Computed values

SrTlO₂Br in P2₁/m was studied in r2SCAN, where its unit cell volume equals 248.7 Å³ and its number of formula units Z equals 2.

Hf₃SnO₈ in P-4m2 was studied in PBEsol, where its cell volume (12 atoms) equals 133.0 Å³ and its volume per atom equals 11.08 Å³.